HfCu2Au8 in #12 was studied in r2SCAN, where its mean imaginary part of the interband dielectric function from 800 to 2500 nm equals 48. Within r2SCAN, YIr2Al10 in #63 is found to have a mean imaginary part of the interband dielectric function from 800 to 2500 nm of 41.